DFT results

NaCl-type GaTe by revTPSS → unit cell volume 196.6 Å³, number of atoms in the cell 8
tetragonal Ga5CoLu (P4/mmm) by DFT (LDA) → cell volume 108.7 Å³, number of atoms in the cell 7
tetragonal Al5RhNb (P4/mmm) by DFT-PBEsol → unit-cell volume 111.9 Å³, number of formula units Z 1, volume per atom 15.98 Å³
rhombohedral In3Ga2P3Bi2 (R3m) by MACE-MPA-0 (machine-learned potential) → unit-cell volume (hexagonal axes, 30 atoms) 859.4 Å³, volume per atom 28.65 Å³
Ag4WO5 (I4/m) by DFT-r2SCAN → cell volume (20 atoms) 276.4 Å³, volume per atom 13.82 Å³
rhombohedral Hg3Zn3BeS7 (R3m) by DFT (LDA) → volume of the conventional unit cell (hexagonal axes) 857.0 Å³, number of formula units Z 3
Co2Fe2Ni (I4mm) by MEAM (force field) → cell volume V 113.6 Å³, number of formula units Z 2
hexagonal GaCuS2 (P-6m2) by PBE+D3(BJ) → unit-cell volume (Z = 2) 160.7 Å³, volume per atom 20.08 Å³
tetragonal BeHg3Te4 (I-42m) by DFT-r2SCAN → cell volume V 505.8 Å³, number of formula units Z 2
rhombohedral Ta2BaAs2O11 (R-3m) by DFT-PBEsol → unit cell volume (hexagonal axes, Z = 3) 745.3 Å³
tetragonal ZnAuY4 (P4/mmm) by OFR2 → unit cell volume (Z = 1) 155.7 Å³
MgZn2O3 (Imm2) by DFT-r2SCAN → volume of the conventional unit cell (Z = 2) 142.0 Å³